Calculated properties

r2SCAN run on TaNbP in Pnma, no. 62 finished: optical dielectric constant (real part, 633 nm) = -0.41, imaginary part of the relative permittivity at 633 nm = 23
r2SCAN+U run on LaBiMn2O6 in Pmc21 finished: m_e* = 1.10 m0